DFT results

Calculations on Si38Te37Se25 glass with r²SCAN with HSE06's shift (remark: a learned potential made the glass) yield a real part of the refractive index at 1550 nm of 2.568.
With r²SCAN with HSE06's shift, we obtain for Ge40Se60 glass (at.%) (remark: a learned potential made the glass) a real part of the refractive index at 1550 nm of 2.819.